{"compound": "YAuSnS3", "space_group": "Cmcm", "method": "r²SCAN", "C11 [GPa]": 78.4, "C12 [GPa]": 30.4, "C13 [GPa]": 31.3, "C22 [GPa]": 55.0, "C23 [GPa]": 28.4, "C33 [GPa]": 153}
{"compound": "Sc3Se2Te2", "space_group": "C2/m, no. 12", "method": "Eliashberg theory (on r2SCAN's linear response, with PBEsol's spin-orbit correction)", "r2SCAN electronic specific heat coefficient γ, including any spin-orbit correction [mJ/(mol K²)]": 6.72, "T_c (anisotropic Eliashberg, r2SCAN, any SOC correction included) [K]": 0.0, "total EPC strength": 0.23, "isotropic Eliashberg T_c (r2SCAN, SOC-corrected where applicable) [K]": 0.0, "electron–phonon coupling constant times mean square phonon energy (r2SCAN, including any spin–orbit correction) [meV²]": 92, "ω_ln [meV]": 17.0}
{"compound": "Li4SiSe4", "space_group": "Cmcm", "method": "r²SCAN", "splitting of the top two valence bands [eV]": 0.11}
{"compound": "SrYbZn2O2S2", "space_group": "P3m1", "method": "HSE06", "calculated minimum direct band gap [eV]": 1.12, "calculated E_g (with SOC) [eV]": 0.42, "calculated minimum direct band gap with spin-orbit coupling [eV]": 0.59}